Simulation summary

Calculations on Gd3Lu5O12 (R-3) with r2SCAN meta-GGA yield a unit cell volume (hexagonal axes) of 1748 Å³ and a number of atoms in the cell of 120.
With HSE06 hybrid DFT, we obtain for LaSnO (P4/nmm) a unit cell volume of 139.7 Å³ and a number of atoms in the cell of 6.
Calculations on Cu2MgSiS4 (P-3m1) with GGA-PBE yield a unit cell volume (8 atoms) of 154.5 Å³.
Calculations on MgCdTe2 (P4/mmm) with GGA-PBEsol yield a unit cell volume of 107.5 Å³ and a number of formula units Z of 1.